Ta4Ir5Sb5 in I-4, at 600 K
functional: r2SCAN
lattice thermal conductivity κL of an individual 100 nm crystallite along the a axis: 3.7 W/m·K
intragrain lattice thermal conductivity along b for a grain size of 100 nm: 3.7 W/m·K
single-grain lattice thermal conductivity κl (c axis, 100 nm grain): 4.0 W/m·K

M-type lutetium tantalate, Ta interstitial
functional: HSE06
(1+/0) level relative to the valence band maximum: 4.36 eV
(1+/0) level's depth below the conduction band minimum: 1.36 eV
(0/1-) level relative to the valence band maximum: 4.68 eV
(0/1-) level's depth below the conduction band minimum: 1.04 eV

interface between W(110) and W2C(111) (ζ-Fe2N structure)
functional: r2SCAN+rVV10
interfacial work of separation: 4.76 J m-2
Wad (capped at 2γ_metal): 4.76 J m-2
equilibrium contact angle: 77.5 °
separation between the metal and substrate slabs: 1.63 angstrom

La2Zn4GaGe3 in P-4m2
functional: r2SCAN
wavelength at the reflectance minimum: 410 nm
reflectance at the dip minimum: 55 %